Simulation summary

According to r2SCAN meta-GGA, CoPd₉Cu₂ (P4/mmm) has a hull distance of 17 meV atom⁻¹, a cohesive energy of 4.16 eV atom⁻¹, an electronic DOS g(E_F) of 0.91 per eV per atom, a bare Sommerfeld coefficient of 25.8 mJ/(mol K²) and a mass density of 11.15 g/cm^3.

According to r2SCAN meta-GGA, La2Ag3Zn4In (P-4m2) has a hull distance of 54 meV atom⁻¹, a cohesive energy of 2.78 eV atom⁻¹, an electronic DOS g(E_F) of 0.73 per eV per atom, a bare Sommerfeld coefficient of 17.1 mJ/(mol K²) and a mass density of 7.58 g/cm^3.